{"compound": "amorphous Si52Ge34Al14 oxide", "method": "r2SCAN+rVV10", "remark": "a learned potential made the glass; this method failed its lab check; its conductivities tend to be low", "κAF at room temperature [W/(m·K)]": 0.736, "thermal diffusivity D at room temperature [mm²/s]": 0.407}
{"compound": "Li2NaRh3S6", "space_group": "R-3, #148", "system": "under uniaxial strain of +1.6% in the [0001] direction, other dimensions fixed", "method": "mTASK", "electron effective mass [m0]": 0.67}
{"compound": "Al2CeCu4", "space_group": "I4/mmm, #139", "method": "DFT-r2SCAN", "E_form [eV atom⁻¹]": -0.3}
{"compound": "AuSnSb", "space_group": "P213", "system": "Ge substituting for Sb, 1 in 8", "method": "DFT-PBEsol", "substitutional energy [eV]": 0.3}